| Compound | Symmetry | Case | Method | Electronic specific heat coefficient Cel/T [mJ/(mol K²)] |
|---|---|---|---|---|
| CrCo5Cu2 | I4/mmm | - | PBEsol+DMFT | 66.928 |
| ZrNb2CN2 | Imm2 | - | PBEsol+DMFT | 4.836 |
| Sc3CoAl3Sn2 | P-62m | - | PBEsol+DMFT | 7.479 |
| ordered Hf0.8Ti0.2Zn | P4/mmm | (101) surface, d_slab = 6.3 Å | PBEsol+DMFT | 4.454 |